Simulation summary

| formula | symmetry | system | functional | result |
|---|---|---|---|---|
| LaPt3B | P4mm | - | PBEsol | C33 268.9 GPa; C44 60.01 GPa; Poisson's ratio (Hill) 0.338; vL (polycrystal) 4.302 km s⁻¹; polycrystalline transverse sound velocity 2.127 km s⁻¹; Debye temperature from elastic constants 280.0 K |
| LaPdAl3 | I4mm | - | r2SCAN | ρλ along the worst axis 17.2 ×10⁻¹⁶ Ω m² |
| monoclinic ScDyTl₂S₄ | P2/m | - | r2SCAN | volume 24.7 Å3/atom |
| Zr3TaMn8 | R3m | spins ferromagnetic | PBEsol | volume 13.6 Å3/atom |